First-principles data

| crystal | symmetry | theory | result |
|---|---|---|---|
| PbCrO4 | No. 88 | HSE | unit cell volume 340.0 Å³; number of atoms in the cell 24 |
| ScZrRuIr | F-43m | GGA-PBEsol | unit cell volume 265.6 Å³; number of atoms in the cell 16 |
| Cs2Rb3CuSb2 | No. 160 | HSE | unit cell volume (hexagonal axes) 1015 Å³; number of atoms in the cell 24; volume per atom 42.28 Å³ |
| Pd2Sn3 | No. 194 | rMS-RPBEl | unit cell volume (10 atoms) 214.1 Å³ |